Computed values

Crystal  Symmetry  Case  Functional  Result
NaSmP2S6  P21/c  -  r2SCAN  effective mass of electrons along the crystallographic b axis 2.4 m₀; electron effective mass at 2° from the a axis 3.3 m₀; conduction-band effective mass at 2° from the normal to the (001) plane 12 m₀
O3SnTl2  Pnma  evaluated at temperature T = 300 K  r2SCAN  median free path ℓ of the phonons that carry heat 5.0 nm; median vg (heat carriers) 1.6 km/s; median lifetime of heat-carrying phonons 1.8 ps